Simulation summary

* Zr0.5Ta0.5C (Fm-3m), configurationally random alloy: r²SCAN mixing energy -25.9 meV/atom, interaction parameter -0.207 eV per shared site, density 10.25 g/cm³, volume above Vegard's law -0.6 %
* ZnBeTe2 (P-4m2), temperature: 300, grain: 20: Boltzmann equation in r²SCAN mean lattice thermal conductivity at 300 K by the Boltzmann equation in r2SCAN 20.09 W/(m K), lattice thermal conductivity in its worst direction at 300 K by the Boltzmann equation in r2SCAN 17.68 W/(m K), ratio of the best direction's lattice thermal conductivity to the worst's at 300 K by the Boltzmann equation in r2SCAN 1.20, mean width of the phonons, as a share of their frequency, at 300 K by the Boltzmann equation in r2SCAN 0.53 %, share of the lattice thermal conductivity that is tunnelling between modes at 300 K by the Boltzmann equation in r2SCAN 0.20 %, mean lattice thermal conductivity in r2SCAN at 300 K in grains of 20 nm 4 W/(m K)
* SrAl2(P2O7)2 (P-1), 300 K: r²SCAN lattice thermal conductivity (a) 4.8 W/(m K), lattice thermal conductivity (b) 4.8 W/(m K), lattice thermal conductivity (c) 2.9 W/(m K)
* ScPtSi (P-6m2): r²SCAN states at the Fermi level per eV per atom of its element (Sc 3d) 0.50, states at the Fermi level per eV per atom of its element (Pt 5d) 0.14, states at the Fermi level per eV per atom of its element (Si 3p) 0.20
* NbNiRhZn (I-4m2): r²SCAN interband ε2 (3 eV) 23, interband ε2 (5 eV) 8.4
* tetragonal TeO2(100) on orthorhombic GeSe(100): r²SCAN+rVV10 work of separation 0.355 J/m², shortest distance across 3.10 Å, interface dipole 0.246 eV
* Hf2CS (R3m): r²SCAN field gradient Vzz (C) 0.22 ×10²¹ V/m², field gradient's asymmetry (C) 0.00, field gradient Vzz (S) 2.61 ×10²¹ V/m², field gradient's asymmetry (S) 0.00, quadrupole coupling size (S) 4.38 MHz, highest NQR line (S) 2.19 MHz
* CuAgAu (P2_1/m): r²SCAN states at Fermi level with spin-orbit coupling 0.26 per eV per atom
* Ba2Cu2CmNbO8 (P4/mmm): r²SCAN nearest neighbours (Nb–O) 1.96 Å, nearest neighbours (Cu–O) 1.98 Å, nearest neighbours (Cm–O) 2.48 Å, nearest neighbours (Ba–O) 2.82 Å
* Mg4Pt2Ag3 (C2/m): r²SCAN interband ε2 (0.5 eV) 107, interband ε2 (0.75 eV) 64, interband ε2 (1 eV) 29, interband ε2 (1.25 eV) 16, interband ε2 (1.5 eV) 11, interband ε2 (2 eV) 5.7
* Zr6TaIn5 (Cmmm): r²SCAN (remark: metallic, and in good metals electrons carry most of the heat) bulk over shear modulus 2.47, longitudinal sound speed 4.41 km/s, transverse sound speed 2.26 km/s, mean sound speed 2.53 km/s, Debye temperature 270 K, minimum lattice thermal conductivity 0.64 W/(m K)
* V3BO6 (Pnma): r²SCAN+U bulk modulus 199 GPa
* cubic NaF(100) on tetragonal HfSiO4(110): r²SCAN+rVV10 work of separation 0.431 J/m², shortest distance across 2.00 Å, interface dipole -1.20 eV
* Hg2Cd2ZnSe5(1110) (I-4m2), outermost layer Hg2Cd2ZnSe5, subsurface Hg2Cd2ZnSe5, from the bulk band edges: r²SCAN+rVV10 surface ionization energy 5.64 eV
* Pd4CuAl (Cmmm): r²SCAN resistivity times mean free path along worst axis 13.8 ×10⁻¹⁶ Ω m²
* FrTl2Cl3 (I4/mmm): r²SCAN+rVV10 mean Bader charge (Fr) 0.86 e, mean Bader charge (Tl) 0.74 e, mean Bader charge (Cl) -0.78 e